When Nb2SnC MAX phase (space group No. 194) is calculated with OFR2, the volume is 15.8 Å³/atom.

When SrLa3Cr4O12 (space group No. 8) is calculated with r2SCAN, the volume is 11.5 Å³/atom.

When Ba4Pt (space group No. 221) is calculated with PBEsol, the volume is 48.4 Å³/atom.

We ran r2SCAN+U on W4O4(PO4)5 (space group Cc) and found that its volume is 14.4 Å³/atom.